Simulation summary

Within DFT-r2SCAN, Co₂Ni₅Al (No. 139) is found to have a maximum on-site magnetic moment of 2.01 μ_B, a J_s of 0.82 T, a Fermi-level spin polarization magnitude of 56 % and an energetic preference for ferromagnetism over the lowest-lying alternative ordering of 9 meV per magnetic atom.

Within DFT-r2SCAN, Y₁₁Ta₅O₂₈ (No. 12) is found to have a ΔH_f of -3.62 eV atom⁻¹.

C₁₅H₁₄Cl₂N₂O₂ (No. 2) was studied in r2SCAN+rVV10, where its average Bader volume of C equals 9.1 Å3, its average Bader volume of H equals 6.4 Å3, its average Bader volume of O equals 15.4 Å3, its average Bader volume of N equals 15.1 Å3 and its average Bader volume of Cl equals 30.3 Å3.

Sr₄Pd₂Ag₃ (No. 12) was studied in DFT-r2SCAN, where its unscreened Drude plasma frequency ħω_p equals 3.13 eV, its minimum unscreened plasma energy over polarizations equals 2.07 eV, its position of the lowest plasmon resonance equals 7.67 eV, its Q_LSP (−ε′/ε″) at 633 nm equals 0.87, its total solar absorptance of an opaque surface equals 39 % and its luminous transmittance of a 10 nm thick film equals 50 %.

Within r2SCAN+rVV10, CsTlPaCl6 (P-31c) is found to have an E_hull of 58 meV per atom, a cohesive energy E_c of 4.07 eV atom⁻¹, a density of 4.14 g/cm³ and a spin-orbit-corrected formation energy per atom of -2.059 eV atom⁻¹.

Within r2SCAN+rVV10, AgCuCdSnSe₄ (No. 82) is found to have an average Bader charge of Ag of 0.30 e, an average Bader charge of Cu of 0.44 e, an average Bader charge of Cd of 0.79 e, an average Bader charge of Sn of 1.24 e and an average Bader charge of Se of -0.69 e.

Within DFT-r2SCAN, Ba₂Au₃Zn₂ (No. 63) is found to have an interband ε_2 at 0.5 eV of 72, an interband ε_2 at 0.75 eV of 45, an interband ε_2 at 1 eV of 32, an interband ε_2 at 1.25 eV of 31, an interband ε_2 at 1.5 eV of 23 and an interband ε_2 at 2 eV of 11.

Within DFT-r2SCAN, BaSrMnCu₂As₂O₂ (No. 107) is found to have a N_5d(E_F) of Ba in states/(eV·Ba atom) of 0.17, a N_4d(E_F) of Sr in states/(eV·Sr atom) of 0.12, a N_3d(E_F) of Mn in states/(eV·Mn atom) of 0.17, a N_3d(E_F) of Cu in states/(eV·Cu atom) of 0.27, a N_4s(E_F) of As in states/(eV·As atom) of 0.016 and a N_4p(E_F) of As in states/(eV·As atom) of 0.65.

CsCl-type LaHg(111) (outermost layer half a plane of Hg, subsurface La) was studied in DFT-r2SCAN, where its vertical relaxation of surface mercury (negative towards the centre of the slab) equals -0.36 Å.

Within DFT-r2SCAN, La₂AgZn (No. 25) is found to have a density of states at the Fermi level of 0.68 per eV per atom.

Within DFT-r2SCAN, CsCuO2 (Cmcm) is found to have a compression modulus of 35 GPa.

Nb₂O₅(100) [C2/c] covered by CoSi₂(111) [Fm3̄m] was studied in r2SCAN+rVV10, where its shortest distance across the interface equals 1.72 Å and its interface dipole potential equals 0.232 eV.

Ti₂CrGa (No. 123) was studied in DFT-r2SCAN, where its V/N equals 14.8 Å³ per atom.

PdInTe4 (C2/m) was studied in r2SCAN+rVV10, where its elastic constant C44 equals 30.3 GPa, its elastic constant C55 equals 24.5 GPa, its elastic constant C66 equals 15.0 GPa, its elastic constant C15 equals -16.7 GPa, its elastic constant C25 equals 3.6 GPa and its elastic constant C35 equals -13.2 GPa.

Within r2SCAN with HSE06 band edges, interstitial O in anhydrite (calcium sulfate) (No. 63) is found to have a number of unpaired spins in charge state +1 of 1, a number of unpaired spins in charge state 0 of 0.00, a number of unpaired spins in charge state -1 of 1 and a number of unpaired spins in charge state -2 of 0.00.

Within TM, CrFeIr₂ (No. 25) (m/n superlattice, m = 1, n = 1) is found to have a calculated band-gap energy of 0.00 eV.